DFT-r2SCAN gives the Ba-Rh-Zn compound Ba5Rh2Zn5 [#12] a plasma energy ħω_p of 2.69 eV, a root mean square (RMS) electron velocity on the Fermi surface of 3.91 ×10⁵ m/s, a product of electrical resistivity ρ and carrier mean free path λ of 28.9 ×10⁻¹⁶ Ω m², an ωp,min of 1.93 eV, an ωp,max of 3.23 eV and a best-axis ρλ of 21.8 ×10⁻¹⁶ Ω m².